Computed values

film of Zn(0001) on Mo-terminated MoB₂(0001) (rhombohedral MoB₂ structure) / r2SCAN+rVV10 / ideal work of separation: 3.35 J/m^2 / work of adhesion (limited to the metal's work of cohesion): 1.15 J/m^2 / Young–Dupré contact angle: 0 ° / separation between the metal and substrate slabs: 2.24 angstrom
L12 CuAu₃(111)/trigonal CaMg₂N₂(0001) junction / r2SCAN+rVV10 (remark: this method failed a lab check: work of separation) / ideal work of separation: 1.27 J/m^2
cubic Li₂Te(111)/hexagonal WSe₂(0001) junction / r2SCAN+rVV10 / ideal work of separation: 0.302 J/m^2 / shortest interatomic distance across the interface: 2.90 angstrom / dipole-induced potential shift at the interface: -0.164 eV
cubic IrP₃(110)/cubic GaAs(110) junction / r2SCAN+rVV10 / ideal work of separation: 1.69 J/m^2 / shortest interatomic distance across the interface: 2.25 angstrom / dipole-induced potential shift at the interface: -0.216 eV